Calculated properties

1. rhombohedral LaAlO3 (R-3c), Mg on Al's site next to interstitial H: r²SCAN (remark: a level of Mg_Al–H_i may be missing) complex binding energy (positive = bound) for (Mg(Al)–Hᵢ)[0] from Mg(Al)[-1] + Hᵢ[+1] 0.41 eV, complex binding energy (positive = bound) for (Mg(Al)–Hᵢ)[-2] from Mg(Al)[-1] + Hᵢ[-1] 0.05 eV
2. corundum (Al₂O₃), Mg–Mg complex (Mg(Al)–Mg(Al)): HSE06 (remark: the host may rearrange around Mg_Al–Mg_Al(+2)) complex binding energy (positive = bound) for Fermi level at the valence band maximum -0.06 eV
3. beta-N₄Si₃, Hf–Hf complex (Hf(Si)–Hf(Si)): HSE06 (remark: some electrons of Hf_Si–Hf_Si(-3) may be the host's own; some electrons of Hf_Si(-2) may be the host's own) complex binding energy (positive = bound) for Fermi level at the conduction band minimum -0.76 eV
4. baddeleyite-type HfO₂, F–Sc complex (Fᵢ–Sc(Hf)): HSE06 (remark: Sc_Hf–F_i can rearrange into a lower defect; F_i can rearrange into a lower defect) complex binding energy (positive = bound) for Fermi level in the middle of the gap -0.12 eV, complex binding energy (positive = bound) for Fermi level at the conduction band minimum -0.12 eV
5. rutile GeO₂, H–Ga complex (Hᵢ–Ga(Ge)): r²SCAN complex binding energy (positive = bound) for (Ga(Ge)–Hᵢ)[0] from Ga(Ge)[-1] + Hᵢ[+1] 0.60 eV
6. bixbyite In₂O₃ (Ia-3), F–Zn complex (Fᵢ–Zn(In)): r²SCAN (remark: Zn_In–F_i(+1) can rearrange into a lower defect; Zn_In–F_i can rearrange into a lower defect; the host may rearrange around Zn_In(+1); F_i can rearrange into a lower defect) complex binding energy (positive = bound) for (Zn(In)–Fᵢ)[+1] from Zn(In)[+1] + Fᵢ[0] 0.32 eV
7. h-BN (P63/mmc), vacancy of B next to a vacancy of N: HSE06 (remark: the host may rearrange around v_B–v_N(+1); v_B can rearrange into a lower defect) complex binding energy (positive = bound) for (V(B)–V(N))[+1] from V(B)[0] + V(N)[+1] 3.58 eV
8. beta-Ga2O3 (C2/m), Mg on Ga's site next to Mg on Ga's site: HSE06 complex binding energy (positive = bound) for Fermi level at the host's own trapped hole's level -0.09 eV, complex binding energy (positive = bound) for Fermi level in the middle of the gap -0.46 eV, complex binding energy (positive = bound) for Fermi level at the conduction band minimum -0.46 eV, complex binding energy (positive = bound) for neutral defects -0.02 eV
9. GaP, vacancy–S complex (V(Ga)–S(P)): HSE06 (remark: v_Ga can rearrange into a lower defect) complex binding energy (positive = bound) for (S(P)–V(Ga))[0] from S(P)[+1] + V(Ga)[-1] 1.21 eV, complex binding energy (positive = bound) for (S(P)–V(Ga))[-1] from S(P)[+1] + V(Ga)[-2] 1.43 eV, complex binding energy (positive = bound) for (S(P)–V(Ga))[-2] from S(P)[+1] + V(Ga)[-3] 1.73 eV
10. monoclinic ZrO2 (P21/c), La on Zr's site next to Sr on Zr's site: HSE06 complex binding energy (positive = bound) for Fermi level in the middle of the gap -0.18 eV, complex binding energy (positive = bound) for Fermi level at the conduction band minimum -0.18 eV
11. 4H-CSi, vacancy–F complex (V(Si)–F(C)): r²SCAN (remark: v_Si can rearrange into a lower defect) complex binding energy (positive = bound) for (F(C)–V(Si))[+2] from F(C)[+2] + V(Si)[0] 3.92 eV, complex binding energy (positive = bound) for (F(C)–V(Si))[+1] from F(C)[+1] + V(Si)[0] 4.26 eV, complex binding energy (positive = bound) for (F(C)–V(Si))[0] from F(C)[+1] + V(Si)[-1] 3.83 eV, complex binding energy (positive = bound) for (F(C)–V(Si))[-1] from F(C)[+1] + V(Si)[-2] 4.16 eV, complex binding energy (positive = bound) for (F(C)–V(Si))[-2] from F(C)[+1] + V(Si)[-3] 4.27 eV, complex binding energy (positive = bound) for (F(C)–V(Si))[-3] from F(C)[0] + V(Si)[-3] 4.18 eV
12. O₄SiZr (I4₁/amd), vacancy–F complex (V(O)–F(O)): r²SCAN (remark: the host may rearrange around F_O(-1)) complex binding energy (positive = bound) for (F(O)–V(O))[-1] from F(O)[-1] + V(O)[0] 0.46 eV, complex binding energy (positive = bound) for (F(O)–V(O))[-2] from F(O)[-1] + V(O)[-1] 0.60 eV